DFT results

r2SCAN+rVV10 gives RbZnNpS3 (Cmcm, no. 63) a m*_DOS (electrons) of 1.1 m_e, a conduction-band effective DOS at 300 K of 2.8e+19 cm⁻³, an energy of the next same-spin conduction band above the lowest conduction band of 0.01 eV, an effective mass of a hole (m*_h) of 3.8 m_e, a valence-band density-of-states effective mass of 4.9 m_e and a N_V (300 K) of 2.8e+20 cm⁻³.

r2SCAN+rVV10 predicts that UC10O2N2H10Cl4 (P-1) has a m*_DOS (electrons) of 5.6 m_e, a conduction-band effective DOS at 300 K of 3.3e+20 cm⁻³, an energy separation between the two lowest conduction bands of 0.05 eV, an effective mass of a hole (m*_h) of 4.8 m_e, a valence-band density-of-states effective mass of 4.9 m_e and a N_V (300 K) of 2.7e+20 cm⁻³.